Task: estimate the r2SCAN+rVV10 result for K₂ZnSiTe₄ (I-42m, tetragonal).
Answer: NN Si–Te separation 2.54 Å, NN Zn–Te separation 2.69 Å and shortest K–K bond length 3.45 Å

Q: What does r2SCAN give for BaIrIn₃ (I4mm, tetragonal)?
A: The NN Ir–In separation is 2.62 Å and the NN Ba–In separation is 3.59 Å.

Q: What does r2SCAN give for NiIr3 (Imm2)?
A: The shortest Ir–Ir bond length is 2.64 Å and the NN Ni–Ir separation is 2.65 Å.

Q: What does r2SCAN give for CsK₂Ga₉ (I-4m2, tetragonal)?
A: The shortest Ga–Ga bond length is 2.44 Å, the NN Cs–Ga separation is 3.62 Å and the NN K–Ga separation is 3.66 Å.